Simulation summary

r2SCAN meta-GGA gives orthorhombic Rb3AgO2 in Ibam a unit cell volume of 573.8 Å³, a number of atoms in the cell of 24 and a volume per atom of 23.91 Å³. PET-OMAD-S (machine-learned potential) predicts that hexagonal NbTaIr6 in P-6m2 has a cell volume (8 atoms) of 116.7 Å³ and a volume per atom of 14.59 Å³. r2SCAN meta-GGA predicts that NaLaCu2As2 in Pnnm has a volume of the unit cell of 249.7 Å³ and a number of atoms in the cell of 12. HSE06 hybrid DFT predicts that cubic CaZrF6 in Fm-3m has a volume of the unit cell (Z = 4) of 624.4 Å³ and a volume per atom of 19.51 Å³.